Simulation summary

tetragonal ScVSi (scandium vanadium silicide) (space group P4/nmm) by r²SCAN => density ρ 4.14 g/cm3
orthorhombic intermetallic Mn4FeCo3 (space group Immm) by r²SCAN => formation energy E_f of the most favorable swap defect between two different elements 0.13 eV